Calculated properties

Lu$_2$InGaN$_4$ in Amm2, no. 38 by PET-MAD-S 1.6+D3(BJ) (machine-learned potential) => volume of the unit cell 236.0 Å³, number of atoms in the cell 16
Dy$_2$RhHg in Fm-3m, no. 225 by r²SCAN => cell volume V 356.6 Å³, number of formula units Z 4
rock-salt LaTe in Fm-3m by revTPSS => unit cell volume (8 atoms) 267.6 Å³, volume per atom 33.45 Å³
LaHfTaO$_6$ in P-31c, no. 163 by r²SCAN => unit cell volume (18 atoms) 257.9 Å³